First-principles data

* TiVIr6 (P-6m2, hexagonal): PBEsol+DMFT Sommerfeld parameter γ 10.992 mJ/(mol K²)
* NiAl2 (Immm, orthorhombic): PBEsol+DMFT Sommerfeld parameter γ 2.133 mJ/(mol K²)
* Zr3HfTi2GeSi2 (Amm2): PBEsol+DMFT Sommerfeld parameter γ 13.518 mJ/(mol K²)
* La2Pd2Ge (Immm, orthorhombic): PBEsol+DMFT Sommerfeld parameter γ 4.500 mJ/(mol K²)
* PtV2S6 (C2/m, monoclinic), under uniaxial strain of -2% in the [010] direction: PBEsol+DMFT Sommerfeld parameter γ 4.059 mJ/(mol K²)
* Zr2NiIn (P4/mmm, tetragonal): PBEsol+DMFT Sommerfeld parameter γ 11.148 mJ/(mol K²)
* La2RuZn3 (R-3m, rhombohedral): PBEsol+DMFT Sommerfeld parameter γ 10.944 mJ/(mol K²)
* Zr4TiN5 (C2/m, monoclinic): PBEsol+DMFT Sommerfeld parameter γ 8.81 mJ/(mol K²)